First-principles data

* Ni3CoInBi (P-6m2, No. 187): GGA-PBEsol conventional cell volume 83.97 Å³, number of atoms in the cell 6, volume per atom 14.00 Å³
* Co3Ga (Fm-3m): GGA-PBEsol unit cell volume 176.3 Å³, number of atoms in the cell 16
* Ga3P2N (Cc, No. 9): PET-MAD-S 1.6 (machine-learned potential) volume of the conventional unit cell 403.0 Å³, number of formula units Z 4, volume per atom 16.79 Å³
* Mg5Rh2AgBi2 (P4/mbm): r²SCAN volume of the unit cell (Z = 2) 408.0 Å³
* Ga5P3As2 (R3m, No. 160): DFT-LDA cell volume (hexagonal axes) 615.5 Å³, number of formula units Z 3
* Si3Ge3N8 (C2, No. 5): GGA-PBEsol volume of the unit cell 292.1 Å³, number of formula units Z 2, volume per atom 10.43 Å³
* NiAl2 (P-3m1, No. 164): GGA-PBEsol unit cell volume (Z = 1) 40.50 Å³
* Cu3Ag3Sn2Sb2 (Pm): DFT-LDA volume of the unit cell (10 atoms) 185.3 Å³
* HfZr3S3Se5 (Cm, No. 8): rev-vdW-DF2 volume of the conventional unit cell (24 atoms) 579.7 Å³, volume per atom 24.15 Å³
* NaRaSeF (P4/nmm, No. 129): HSE unit cell volume (8 atoms) 206.6 Å³, volume per atom 25.82 Å³
* GeSeS (I212121, No. 24): r²SCAN unit cell volume (Z = 4) 315.4 Å³
* AlSnO2N (Cc): GGA-PBE unit-cell volume (20 atoms) 216.6 Å³
* Mg2Nb4O7 (P4/mmm, No. 123): GGA-PBE unit cell volume 152.1 Å³, number of formula units Z 1, volume per atom 11.70 Å³
* HfZrSe4 (Cmmm, No. 65): PET-MAD-S 1.6 (machine-learned potential) unit cell volume (12 atoms) 313.7 Å³, volume per atom 26.14 Å³
* rock salt KCl: PBEsol, at 300 K with vibrations, on the crystal relaxed again in that conventional cell volume 252.6 Å³, number of atoms in the cell 8
* HfZr7C4P (R3m, No. 160): MACE-MPA-0 (machine-learned potential) volume of the unit cell (hexagonal axes, Z = 3) 669.1 Å³
* Ba5Mg4Si4 (I4/m): r²SCAN volume of the conventional unit cell 785.2 Å³, number of atoms in the cell 26
* Na5Mn4O10 (P1): r2SCAN+U unit cell volume 199.1 Å³, number of atoms in the cell 19
* Cr2InAs3 (Pmn21, No. 31): r2SCAN+rVV10 unit cell volume (72 atoms) 1442 Å³
* WRe3O12 (Pmm2, No. 25): DFT-LDA volume of the unit cell 186.6 Å³, number of atoms in the cell 16
* B2TaNbO8 (I-4m2): DFT-LDA conventional cell volume (24 atoms) 208.1 Å³, volume per atom 8.670 Å³
* CoZnSi2As2 (R3m, No. 160): GGA-PBEsol unit cell volume (hexagonal axes, 18 atoms) 287.4 Å³
* Y2Rh12Ge7 (P-6, No. 174): r²SCAN cell volume V 327.0 Å³, number of formula units Z 1
* MnFeGaO4 (Imma, No. 74): r2SCAN+U unit cell volume (28 atoms) 302.1 Å³